Formula & Symmetry & Functional & Remark & Magnetic moment [μB per formula unit] \\
\hline
Ir2SrBa3O9 & P-3m1, No. 164 & DFT (PBEsol) & - & 3.83 \\
Pb3CoBa5O12 & Cm, No. 8 & r2SCAN meta-GGA & another spin order may be lower & 3.02 \\
FeCo2Sb & Fm-3m, No. 225 & r2SCAN meta-GGA & - & 6.3 \\
Cu4KS3 & P4/mmm, No. 123 & r2SCAN meta-GGA & - & 0.00 \\
Ru4Mn2ScHf5 & I4/mmm, No. 139 & vdW-DF2 & another spin order may be lower & 0.68 \\
AlInMnTe4 & I-4, No. 82 & r2SCAN meta-GGA & - & 0.00 \\
CrSeSO8 & Cm, No. 8 & r²SCAN0 & another spin order may be lower & 2.00 \\
Al3ZnLiAs4 & P63mc, No. 186 & HSE06+D3 & - & 0.00 \\
K3Na2Ag3Sn4O12 & C2/m & r2SCAN meta-GGA & - & 0.00 \\
AlGaF6 & C2/m, No. 12 & r²SCAN+rVV10 & - & 0.00 \\
BaZnBO3F & P-6, No. 174 & r2SCAN meta-GGA & - & 0.00 \\
ZrScN & I-4m2, No. 119 & r2SCAN meta-GGA & - & 0.00 \\
Bi16Te3 & R-3m, No. 166 & r²SCAN+rVV10 & - & 0.00 \\
Cs3Pt2Ge2Br & Cmcm & r2SCAN meta-GGA & - & 0.00 \\
KCdF3 (potassium cadmium fluoride) & P4/mbm, No. 127 & r2SCAN meta-GGA & - & 0.00 \\
L12 Pd3Fe & Pm-3m, No. 221 & r2SCAN meta-GGA & - & 4.43 \\